Calculated properties

Mo4Cu2O13 (P-1, triclinic) by r2SCAN meta-GGA -> cell volume V (Z = 1) 280.1 Å³, volume per atom 14.74 Å³
chalcopyrite GaLiSe2 by SevenNet-l3i5+D3(BJ) (machine-learned potential) -> conventional cell volume 364.2 Å³, number of formula units Z 4
Cd3ZnS4 (P-4m2) by DFT (PBEsol) -> unit cell volume 186.5 Å³, number of atoms in the cell 8
TiGe (F-43m, cubic) by DFT (PBE) -> unit-cell volume (8 atoms) 200.8 Å³